Calculated properties

Crystal	Space group	System	observed	Method	Calculated band gap E_g [eV]
Ba4CaCu2O6(CO3)	#38	-	-	HSE06	2.11
CH2N6O2	P-1	-	-	HSE06	4.65
PtRhCu2	#65	-	-	HSE06	0.00
K3SiTe3	#12	-	-	HSE06	2.64
phi-AgIn2	I4/mcm	at 1 GPa	AgIn2 (C16, I4/mcm) at ambient pressure: band gap = 0 eV (a metal, no gap)	LDA	0.00
Sc6WO12	R-3	+1.8% shear strain between [1-100] and [0001]	-	LAK	3.92
Sc2SbSe	#59	-	-	LDA	0.00
Ca3AgMg2	#123	on the lattice of Ca3AgIn2	-	HSEsol	0.00